{"formula": "Ga2NbRu3", "sg": "No. 123", "xc": "DFT-r2SCAN", "absorptive part of the interband relative permittivity at 0.5 eV": 24, "absorptive part of the interband relative permittivity at 0.75 eV": 12, "absorptive part of the interband relative permittivity at 1 eV": 13, "absorptive part of the interband relative permittivity at 1.25 eV": 11, "absorptive part of the interband relative permittivity at 1.5 eV": 17, "absorptive part of the interband relative permittivity at 2 eV": 25}
{"formula": "Au4IrLa8Rh3", "sg": "No. 166", "xc": "DFT-r2SCAN", "absorptive part of the interband relative permittivity at 3 eV": 13, "absorptive part of the interband relative permittivity at 5 eV": 6.9}
{"formula": "Hf3TiIn2C2", "sg": "P3m1", "xc": "DFT-r2SCAN", "absorptive part of the interband relative permittivity at 3 eV": 13, "absorptive part of the interband relative permittivity at 5 eV": 11}
{"formula": "MnMoPt2", "sg": "No. 123", "xc": "DFT-r2SCAN", "absorptive part of the interband relative permittivity at 3 eV": 27, "absorptive part of the interband relative permittivity at 5 eV": 8.4}
{"formula": "BaSrInGa", "sg": "Amm2", "xc": "DFT-r2SCAN", "absorptive part of the interband relative permittivity at 0.5 eV": 28, "absorptive part of the interband relative permittivity at 0.75 eV": 25, "absorptive part of the interband relative permittivity at 1 eV": 17, "absorptive part of the interband relative permittivity at 1.25 eV": 17, "absorptive part of the interband relative permittivity at 1.5 eV": 19, "absorptive part of the interband relative permittivity at 2 eV": 15}
{"formula": "AlY2Zn2", "sg": "No. 71", "xc": "DFT-r2SCAN", "absorptive part of the interband relative permittivity at 3 eV": 7.8, "absorptive part of the interband relative permittivity at 5 eV": 7.5}
{"formula": "AlRu6Zr5", "sg": "No. 71", "xc": "DFT-r2SCAN", "absorptive part of the interband relative permittivity at 3 eV": 23, "absorptive part of the interband relative permittivity at 5 eV": 16}
{"formula": "NbPtRu", "sg": "No. 63", "xc": "DFT-r2SCAN", "absorptive part of the interband relative permittivity at 3 eV": 26, "absorptive part of the interband relative permittivity at 5 eV": 11}
{"formula": "AlNb", "sg": "No. 65", "xc": "DFT-r2SCAN", "absorptive part of the interband relative permittivity at 0.5 eV": 79, "absorptive part of the interband relative permittivity at 0.75 eV": 46, "absorptive part of the interband relative permittivity at 1 eV": 29, "absorptive part of the interband relative permittivity at 1.25 eV": 24, "absorptive part of the interband relative permittivity at 1.5 eV": 20, "absorptive part of the interband relative permittivity at 2 eV": 17}
{"formula": "La2Rh3Ir2B4", "sg": "Fmmm", "xc": "DFT-r2SCAN", "absorptive part of the interband relative permittivity at 0.5 eV": 25, "absorptive part of the interband relative permittivity at 0.75 eV": 25, "absorptive part of the interband relative permittivity at 1 eV": 29, "absorptive part of the interband relative permittivity at 1.25 eV": 25, "absorptive part of the interband relative permittivity at 1.5 eV": 27, "absorptive part of the interband relative permittivity at 2 eV": 18}
{"formula": "Ba4CuAu3", "sg": "Pmm2", "xc": "DFT-r2SCAN", "absorptive part of the interband relative permittivity at 3 eV": 5.8, "absorptive part of the interband relative permittivity at 5 eV": 4.4}
{"formula": "AgNiTe2", "sg": "No. 166", "xc": "DFT-r2SCAN", "absorptive part of the interband relative permittivity at 0.5 eV": 56, "absorptive part of the interband relative permittivity at 0.75 eV": 50, "absorptive part of the interband relative permittivity at 1 eV": 30, "absorptive part of the interband relative permittivity at 1.25 eV": 20, "absorptive part of the interband relative permittivity at 1.5 eV": 15, "absorptive part of the interband relative permittivity at 2 eV": 11}
{"formula": "Hf2Sn", "sg": "No. 62", "xc": "DFT-r2SCAN", "absorptive part of the interband relative permittivity at 3 eV": 15, "absorptive part of the interband relative permittivity at 5 eV": 9.4}
{"formula": "Cu4PdSc", "sg": "No. 216", "xc": "DFT-r2SCAN", "absorptive part of the interband relative permittivity at 0.5 eV": 86, "absorptive part of the interband relative permittivity at 0.75 eV": 64, "absorptive part of the interband relative permittivity at 1 eV": 32, "absorptive part of the interband relative permittivity at 1.25 eV": 16, "absorptive part of the interband relative permittivity at 1.5 eV": 10, "absorptive part of the interband relative permittivity at 2 eV": 17}
{"formula": "Al15AuCu4La5", "sg": "No. 107", "xc": "DFT-r2SCAN", "absorptive part of the interband relative permittivity at 3 eV": 17, "absorptive part of the interband relative permittivity at 5 eV": 9.1}
{"formula": "Mo3Rh2N", "sg": "P4132", "xc": "DFT-r2SCAN", "absorptive part of the interband relative permittivity at 0.5 eV": 116, "absorptive part of the interband relative permittivity at 0.75 eV": 90, "absorptive part of the interband relative permittivity at 1 eV": 67, "absorptive part of the interband relative permittivity at 1.25 eV": 51, "absorptive part of the interband relative permittivity at 1.5 eV": 55, "absorptive part of the interband relative permittivity at 2 eV": 47}
{"formula": "CuGa4Pd3Y2", "sg": "No. 115", "xc": "DFT-r2SCAN", "absorptive part of the interband relative permittivity at 0.5 eV": 100, "absorptive part of the interband relative permittivity at 0.75 eV": 48, "absorptive part of the interband relative permittivity at 1 eV": 29, "absorptive part of the interband relative permittivity at 1.25 eV": 18, "absorptive part of the interband relative permittivity at 1.5 eV": 14, "absorptive part of the interband relative permittivity at 2 eV": 8.5}
{"formula": "BGeRh3", "sg": "No. 127", "xc": "DFT-r2SCAN", "absorptive part of the interband relative permittivity at 0.5 eV": 35, "absorptive part of the interband relative permittivity at 0.75 eV": 39, "absorptive part of the interband relative permittivity at 1 eV": 34, "absorptive part of the interband relative permittivity at 1.25 eV": 24, "absorptive part of the interband relative permittivity at 1.5 eV": 31, "absorptive part of the interband relative permittivity at 2 eV": 23}
{"formula": "GaGd", "sg": "No. 63", "xc": "DFT-r2SCAN", "absorptive part of the interband relative permittivity at 3 eV": 10, "absorptive part of the interband relative permittivity at 5 eV": 10}
{"formula": "Ag2Ga3Zn3", "sg": "No. 12", "xc": "DFT-r2SCAN", "absorptive part of the interband relative permittivity at 3 eV": 12, "absorptive part of the interband relative permittivity at 5 eV": 2.5}
{"formula": "NbPt2Cu", "sg": "Pmmn", "xc": "DFT-r2SCAN", "absorptive part of the interband relative permittivity at 0.5 eV": 36, "absorptive part of the interband relative permittivity at 0.75 eV": 19, "absorptive part of the interband relative permittivity at 1 eV": 19, "absorptive part of the interband relative permittivity at 1.25 eV": 30, "absorptive part of the interband relative permittivity at 1.5 eV": 30, "absorptive part of the interband relative permittivity at 2 eV": 28}
{"formula": "RuTa3Ti2", "sg": "No. 194", "xc": "DFT-r2SCAN", "absorptive part of the interband relative permittivity at 3 eV": 17, "absorptive part of the interband relative permittivity at 5 eV": 12}
{"formula": "Sc2CoPd", "sg": "Fm-3m", "xc": "DFT-r2SCAN", "absorptive part of the interband relative permittivity at 3 eV": 8.1, "absorptive part of the interband relative permittivity at 5 eV": 9.5}
{"formula": "Ba4InZn", "sg": "No. 123", "xc": "r2SCAN+rVV10", "absorptive part of the interband relative permittivity at 0.5 eV": 51, "absorptive part of the interband relative permittivity at 0.75 eV": 31, "absorptive part of the interband relative permittivity at 1 eV": 24, "absorptive part of the interband relative permittivity at 1.25 eV": 20, "absorptive part of the interband relative permittivity at 1.5 eV": 15, "absorptive part of the interband relative permittivity at 2 eV": 10}